With r2SCAN+rVV10 shifted to the HSE06 gap, we obtain for C18H14Cl2N2Zn (#2) an energy at which direct absorption first reaches 1 per micrometre of 3.77 eV, a calculated blueshift of the absorption onset from the bandgap of 0.09 eV, an energy at which direct absorption first reaches 10 per micrometre of 3.89 eV, an optical absorption coefficient for vertical transitions at a wavelength of 589 nm of 0.00 per μm and a limiting efficiency of a 0.5-micrometre-thick solar cell based on the direct absorption spectrum of 0.4 %. Calculations on CaCl9Cs3Mg2 (#164) with r2SCAN+rVV10 shifted to the HSE06 gap yield an energy at which direct absorption first reaches 1 per micrometre of 6.66 eV, a calculated blueshift of the absorption onset from the bandgap of 0.28 eV, an energy at which direct absorption first reaches 10 per micrometre of 7.24 eV, an optical absorption coefficient for vertical transitions at a wavelength of 589 nm of 0.00 per μm and a limiting efficiency of a 0.5-micrometre-thick solar cell based on the direct absorption spectrum of 0.0 %. With r2SCAN+rVV10 shifted to the HSE06 gap, we obtain for Cl4HRbTl2 (#42) an energy at which direct absorption first reaches 1 per micrometre of 3.65 eV, a calculated blueshift of the absorption onset from the bandgap of 0.13 eV, an energy at which direct absorption first reaches 10 per micrometre of 4.49 eV, an optical absorption coefficient for vertical transitions at a wavelength of 589 nm of 0.00 per μm and a limiting efficiency of a 0.5-micrometre-thick solar cell based on the direct absorption spectrum of 0.7 %. With r2SCAN shifted to the HSE06 gap, we obtain for trippkeite As2CuO4 an energy at which direct absorption first reaches 1 per micrometre of 3.87 eV, a calculated blueshift of the absorption onset from the bandgap of 0.32 eV, an energy at which direct absorption first reaches 10 per micrometre of 3.92 eV, an optical absorption coefficient for vertical transitions at a wavelength of 589 nm of 0.00 per μm and a limiting efficiency of a 0.5-micrometre-thick solar cell based on the direct absorption spectrum of 0.1 %.